First-principles data

compound & space group & system & theory & remark & result & lab value \\
\hline
RbFe$_{2}$Se$_{3}$ & #63 & - & HSE & - & calculated bandgap 1.99 eV & - \\
LiSrBi(1 0 1) & #62 & Bi termination above 2 Sr, from the bulk band edges & HSE & - & conduction band minimum below the vacuum level 2.07 eV & - \\
AuCu I & - & -2.4% uniaxial strain along [001] & GGA-PBEsol & doubtful & average band velocity magnitude at E$_{F}$ 9.391 10⁵ m/s & - \\
AgAsTeO$_{6}$ & #149 & - & r²SCAN & - & heat of formation -0.99 eV/atom & - \\
indium telluride chloride (InTeCl) & #14 & (0 1 0) face, Cl termination above In, from the bulk band edges & HSE & - & conduction band minimum below the vacuum level 4.79 eV & - \\
Hf$_{6}$BAs$_{2}$ & #189 & - & r²SCAN & - & absorptive part of the interband relative permittivity at 3 eV 11; absorptive part of the interband relative permittivity at 5 eV 12 & - \\
CsMgCd$_{3}$As$_{3}$ & #25 & - & r2SCAN+SOC & - & depth of the split-off band below the valence-band maximum 0.27 eV; spin splitting ΔE$_{VB}$ 9 meV; linear spin-splitting coefficient for holes 0.21 eV Å; conduction-band spin splitting 0.00 meV; k-linear conduction-band spin-splitting coefficient 0.06 eV Å & - \\
beryllium hydride (BeH$_{2}$) & #122 & -3.6% uniaxial strain along [100] & r²SCAN & - & c-axis lattice parameter 6.111 angstrom; crystallographic density D$_{x}$ 0.782 g cm⁻³; average nearest-neighbor distance ⟨d$_{NN}$⟩ 1.422 angstrom; shortest bond length from H to its first coordination sphere 1.420 angstrom; longest center-to-vertex distance in the H coordination polyhedron 1.427 angstrom; mean ε$_{trans}$ 0.226 % & unstrained BeH2 (amorphous): density = 0.65 g/cm³ (298 K) \\
TaRu$_{3}$Ge$_{2}$ & #123 & - & r²SCAN & - & N(E$_{F}$) including spin-orbit coupling 0.49 per eV per atom & - \\
β-gallium oxide & - & Li–Be defect pair ($\mathrm{Li_{i}}$–$\mathrm{Be_{Ga}}$) & r²SCAN & - & E$_{bind}$ for $\mathrm{Be_{Ga}}^{0}$ + $\mathrm{Li_{i}}^{+}$ -> ($\mathrm{Be_{Ga}}$–$\mathrm{Li_{i}}$)$^{+}$ (energy cost of separating the pair) 0.46 eV; E$_{bind}$ for $\mathrm{Be_{Ga}}^{-}$ + $\mathrm{Li_{i}}^{+}$ -> ($\mathrm{Be_{Ga}}$–$\mathrm{Li_{i}}$)$^{0}$ (energy cost of separating the pair) 1.10 eV & - \\
PbHg2S2I2 & P4/mbm & - & r2SCAN+rVV10 shifted to the HSE06 gap & - & n$_{o}$(589 nm) 2.97; index of refraction along c at a wavelength of 589 nm 2.89 & - \\
FrKI2 & R-3m & - & PET-MAD-S 1.6 (machine-learned potential) & - & bulk modulus B$_{0}$ 9 GPa & - \\